Calculated properties

Task: estimate the MACE-MPA-0 (machine-learned potential) result for Ge6SiC (R3m, no. 160) (+1% [0001] uniaxial strain, lateral dimensions fixed) (remark: without LO-TO splitting).
Answer: highest zone-center phonon frequency 528 cm-1

Task: estimate the PET-OMAD-S (machine-learned potential) result for CsKScBiSe4 (P2/m) (remark: without LO-TO splitting).
Answer: highest zone-center phonon frequency 232 cm-1

Q: What does r²SCAN give for ZnTiN2 (I-42d) (+1.12% shear strain between [001] and [100]) (remark: without LO-TO splitting)?
A: The highest zone-center phonon frequency is 771 cm-1.

Task: estimate the r²SCAN result for NdCuOTe (P4/nmm) (remark: without LO-TO splitting).
Answer: highest zone-center phonon frequency 459 cm-1

Q: What does SevenNet-l3i5+D3(BJ) (machine-learned potential) give for chalcopyrite zinc tin nitride (remark: without LO-TO splitting)?
A: The highest zone-center phonon frequency is 659 cm-1.

Q: What does PBEsol give for BaMn2F6 (P-31m, no. 162) (remark: without LO-TO splitting)?
A: The highest zone-center phonon frequency is 408 cm-1.

Task: estimate the MACE-MPA-0 (machine-learned potential) result for V7Ni (I4/mmm, no. 139) (remark: without LO-TO splitting).
Answer: highest zone-center phonon frequency 263 cm-1

Q: What does PET-MAD-S 1.6 (machine-learned potential) give for RbBa2O6At (R-3, no. 148) (remark: without LO-TO splitting)?
A: The highest zone-center phonon frequency is 633 cm-1.

Task: estimate the PET-OMat-S (machine-learned potential) result for MgNi2Ga (P4/mmm, no. 123) (fixed MgPt2Ga cell) (remark: without LO-TO splitting).
Answer: highest zone-center phonon frequency 257 cm-1

Task: estimate the PBEsol result for ScTaN2O (Ima2) (remark: without LO-TO splitting).
Answer: highest zone-center phonon frequency 923 cm-1

Q: What does PBEsol give for silicon (Ia-3, no. 206) (+1.5% uniaxial deformation along [001]) (remark: doubtful: differences from other cells or methods may come from unequal k-meshes, smearings or other settings; without LO-TO splitting)?
A: The highest zone-center phonon frequency is 455 cm-1.
In the lab, unstrained Si (diamond, Fd-3m) shows a highest zone-centre phonon of 519.5 cm⁻¹ (Raman).

Task: estimate the r2SCAN+rVV10 result for BaIn2As2 (P2/m, no. 10) (remark: without LO-TO splitting).
Answer: highest zone-center phonon frequency 215 cm-1

Q: What does r²SCAN give for Ag6SbAsS6 (R3, no. 146) (remark: without LO-TO splitting)?
A: The highest zone-center phonon frequency is 359 cm-1.

Task: estimate the r2SCANh result for Bi24B2O39 (P1, no. 1) (remark: without LO-TO splitting).
Answer: highest zone-center phonon frequency 915 cm-1

Q: What does r²SCAN give for Pb4GeSn3 (Amm2) (-0.8% biaxial strain in the (010) plane) (remark: without LO-TO splitting)?
A: The highest zone-center phonon frequency is 191 cm-1.

Task: estimate the r2SCAN+U result for vanadium sesquioxide (P-1, no. 2) (remark: without LO-TO splitting).
Answer: highest zone-center phonon frequency 658 cm-1

Q: What does SevenNet-l3i5 (machine-learned potential) give for Rb3CrTe4 (I-43m, no. 217) (remark: without LO-TO splitting)?
A: The highest zone-center phonon frequency is 259 cm-1.

Task: estimate the SevenNet-0 (machine-learned potential) result for wolframite-type ScTaO4 (P2/c) (remark: without LO-TO splitting).
Answer: highest zone-center phonon frequency 786 cm-1

Task: estimate the PBEsol result for HfVPd2Si4 (P4/mmm, no. 123) (remark: without LO-TO splitting).
Answer: highest zone-center phonon frequency 350 cm-1

Q: What does PBEsol give for Al3CoNi2 (P4/mmm, no. 123) (remark: without LO-TO splitting)?
A: The highest zone-center phonon frequency is 374 cm-1.

Task: estimate the r²SCAN result for ScZr3N (Pm-3m, no. 221) (remark: without LO-TO splitting).
Answer: highest zone-center phonon frequency 467 cm-1

Q: What does HSE06 give for Cs6Te2SeS (P3) (remark: without LO-TO splitting)?
A: The highest zone-center phonon frequency is 380 cm-1.

Q: What does PET-MAD-S 1.6 (machine-learned potential) give for ottemannite (tin sesquisulfide) (remark: without LO-TO splitting)?
A: The highest zone-center phonon frequency is 323 cm-1.

Task: estimate the r2SCAN+U result for LaMoO4 (P4/nbm, no. 125) (remark: without LO-TO splitting).
Answer: highest zone-center phonon frequency 789 cm-1

Task: estimate the PBEsol result for Ni3AuSe (Pm-3m, no. 221) (remark: without LO-TO splitting).
Answer: highest zone-center phonon frequency 458 cm-1

Q: What does r2SCAN+rVV10 give for C8H6Br2CdN4 (Cmcm, no. 63) (remark: has imaginary modes; without LO-TO splitting)?
A: The highest zone-center phonon frequency is 3217 cm-1.

Task: estimate the PBEsol result for Na2Ba2UO2S4 (P-1) (+4.5% biaxial strain in the (001) plane) (remark: without LO-TO splitting).
Answer: highest zone-center phonon frequency 653 cm-1

Task: estimate the r²SCAN result for Rb2SrCr2O8 (R-3m, no. 166) (remark: has imaginary modes; without LO-TO splitting).
Answer: highest zone-center phonon frequency 975 cm-1

Q: What does r²SCAN give for CsAgAsCl6 (C2) (+1% uniaxial strain along [001]) (remark: without LO-TO splitting)?
A: The highest zone-center phonon frequency is 300 cm-1.

Task: estimate the r²SCAN result for Cu2InAlTe4 (I-42m, no. 121) (remark: without LO-TO splitting).
Answer: highest zone-center phonon frequency 326 cm-1

Task: estimate the SevenNet-0 (machine-learned potential) result for GeSiO3 (P2/c) (remark: without LO-TO splitting).
Answer: highest zone-center phonon frequency 1088 cm-1

Q: What does MACE-MPA-0 (machine-learned potential) give for NiAg6Al (P4/mmm, no. 123) (remark: without LO-TO splitting)?
A: The highest zone-center phonon frequency is 185 cm-1.